Computed values

r²SCAN run on BaRh3Ga2 (P6/mmm) finished: hull distance = 0.0 meV per atom, cohesion energy = 4.67 eV per atom, N(EF) = 0.39 per eV per atom, γ_bare = 5.46 mJ/(mol K²), crystal density = 8.85 g cm⁻³
r²SCAN run on Li2CeN2 (P-3m1) finished: phonon entropy at 50 K = 5.0 J/(mol K), phonon entropy at 100 K = 20.0 J/(mol K), phonon entropy at 200 K = 59.0 J/(mol K), phonon entropy at 298 K = 94.5 J/(mol K), phonon entropy at 600 K = 171.5 J/(mol K), phonon entropy at 1000 K = 232.5 J/(mol K)